DFT results

| crystal | space group | method | orientation-averaged dn/dp [10⁻³ per GPa] | maximum stress-optic coefficient [per TPa] | largest longitudinal-mode acousto-optic figure of merit [10⁻¹⁵ s³/kg] | largest Brillouin scattering figure of merit n⁷p²/ρv [10⁻⁹ m² s/kg] |
|---|---|---|---|---|---|---|
| monoclinic Pb$_{2}$SiS$_{4}$ | P2$_{1}$/c, no. 14 | r²SCAN+rVV10 | 104.84 | 60.4 | 414.46 | 5394.5 |
| tetragonal AgZnGaTe$_{3}$ | P$\bar{4}$, no. 81 | r²SCAN+rVV10 | -14.60 | 46.29 | 72.01 | 388 |